Calculated properties

Sr2CdSb2 (Cmc2_1), -1% uniaxial strain parallel to [001] by r2SCAN meta-GGA → lowest zone-centre optic mode frequency (negative when imaginary) 52.20 cm-1
chalcopyrite AgGaS2, +2.4% uniaxial strain parallel to [110] by r2SCAN meta-GGA → lowest zone-centre optic mode frequency (negative when imaginary) 33.12 cm-1
Ta5W (P-3m1) by DFT (PBEsol) → lowest zone-centre optic mode frequency (negative when imaginary) 104.7 cm-1
LaInTe2 (R3m), -2% uniaxial strain parallel to [11-20] by r2SCAN meta-GGA → lowest zone-centre optic mode frequency (negative when imaginary) 42.22 cm-1, mean clamped-ion dielectric constant 9.603, directionally averaged long-wavelength refractive index 3.099